DFT results

r²SCAN predicts that IrCaSi2 (space group Cmcm, orthorhombic) has an interband ε2 (3 eV) of 11 and an interband ε2 (5 eV) of 6.4. r²SCAN gives AgRh5Y6 (space group Immm, orthorhombic) a nearest neighbours (Y–Rh) of 2.94 Å and a nearest neighbours (Y–Ag) of 3.02 Å. r²SCAN predicts that GaCu3Sr (space group Imma, orthorhombic) has a states at the Fermi level of 0.42 per eV per atom. GGA-PBEsol gives Hg2CuBS4 (space group I-4, tetragonal) (-0.75% [100] uniaxial strain) (remark: without LO-TO splitting) a highest zone-center phonon of 617 cm⁻¹.